Simulation summary

- monoclinic Mg2HfO4 (C2/m, No. 12): SevenNet-0 (machine-learned potential) unit-cell volume (14 atoms) 183.7 Å³, volume per atom 13.12 Å³
- tetragonal Y2ZrIn3 (P4/mmm, No. 123): DFT-r2SCAN unit-cell volume 147.8 Å³, number of atoms in the cell 6
- tetragonal Ti5ZnGa2 (I4/mcm, No. 140): DFT-r2SCAN unit-cell volume (Z = 4) 514.9 Å³
- orthorhombic SnGeO4 (Cmmm, No. 65): DFT-PBEsol unit-cell volume 132.0 Å³, number of formula units Z 2, volume per atom 11.00 Å³
- GaNbWS5 (P3): r²SCAN+rVV10 unit-cell volume 955.2 Å³, number of atoms in the cell 48, volume per atom 19.90 Å³
- triclinic YNiNbO5 (P-1, No. 2): r²SCAN+U unit-cell volume (64 atoms) 748.2 Å³, volume per atom 11.69 Å³
- rhombohedral Li2MgHfZrN4 (R3m, No. 160): DFT-r2SCAN unit-cell volume (hexagonal axes) 571.9 Å³, number of atoms in the cell 54, volume per atom 10.59 Å³
- NaSc4Se5 (P63/mmc): r²SCAN+rVV10 unit-cell volume 421.6 Å³, number of formula units Z 2
- orthorhombic Na2BN2 (Immm, No. 71): DFT-r2SCAN unit-cell volume 178.1 Å³, number of atoms in the cell 10, volume per atom 17.81 Å³
- tetragonal CaCdGe (P4/nmm, No. 129): r²SCAN+D3(BJ)-ATM unit-cell volume (6 atoms) 140.0 Å³
- trigonal PdNi4Cu4In3 (P3m1, No. 156): DFT-HSE06 unit-cell volume (Z = 1) 165.1 Å³, volume per atom 13.76 Å³
- monoclinic Sn2Ge2SSe3 (Pm, No. 6): DFT (LDA) unit-cell volume 186.7 Å³, number of atoms in the cell 8
- trigonal VMn3Ga2C2 (P3m1, No. 156): DFT-PBEsol unit-cell volume 87.19 Å³, number of formula units Z 1
- monoclinic In2IrO5 (P2/m, No. 10): DFT-r2SCAN unit-cell volume 422.1 Å³, number of formula units Z 4
- orthorhombic TiCoP (Pnma, No. 62): DFT-PBE unit-cell volume (12 atoms) 146.5 Å³
- θ-CuGa2 (P4/mmm): vdW-DF-cx unit-cell volume 46.32 Å³, number of formula units Z 1